Computed values

Calculations on Pt₄Pd₃Mo₂ in C2/m with r2SCAN meta-GGA yield an unscreened Drude plasma frequency ħω_p of 3.52 eV, a smallest principal value of unscreened ħω_p of 2.84 eV, a fraction of incident sunlight absorbed by an opaque specimen of 33 %, a T_vis of a 10 nm film of 6 %, a hyperbolic bandwidth of 0.00 eV and an average interband contribution to Im(ε) in the 800–2500 nm range of 60.
With r2SCAN meta-GGA, we obtain for La3Cu3Zn in Cmcm an unscreened Drude plasma frequency ħω_p of 2.63 eV, a smallest principal value of unscreened ħω_p of 2.54 eV, a lowest plasmon energy ħω_pl of 11.58 eV, a localized surface plasmon resonance quality factor −ε1/ε2 at 633 nm of 0.67, a fraction of incident sunlight absorbed by an opaque specimen of 32 % and a T_vis of a 10 nm film of 28 %.